* MnP-type IrSi: SCAN unit cell volume 111.4 Å³, number of formula units Z 4
* AcRuO3 in Pm-3m: r²SCAN unit cell volume (5 atoms) 64.65 Å³
* Ru5Sc2Si2Zr in P4/mbm: r²SCAN unit-cell volume 312.4 Å³, number of formula units Z 2
* C3HfSi2 in P3m1: GGA-PBEsol volume of the conventional unit cell (6 atoms) 76.05 Å³
* AuCdKSe2 in P2/c: mBEEF unit-cell volume (10 atoms) 298.1 Å³
* TiTa2Si6 in C222: PET-OMAD-S (machine-learned potential) unit cell volume 254.8 Å³, number of atoms in the cell 18
* ordered Ge0.25Si0.75 in P-6m2: PET-MAD-S 1.6 (machine-learned potential) volume of the unit cell 166.2 Å³, number of atoms in the cell 8
* CdP2Si in P-4m2: r²SCAN cell volume V 84.96 Å³, number of atoms in the cell 4
* AsHf2 in I4/mmm: GGA-PBEsol unit cell volume 224.7 Å³, number of atoms in the cell 12
* Cl6InTl2V in P-1: r2SCAN+U+rVV10 unit cell volume (Z = 1) 276.2 Å³
* B2Ir5NiSc2 in P4/mbm: r²SCAN volume of the conventional unit cell 261.6 Å³, number of atoms in the cell 20
* AuCu2InSn8 in I4/mmm: GGA-PBEsol unit cell volume (24 atoms) 587.5 Å³, volume per atom 24.48 Å³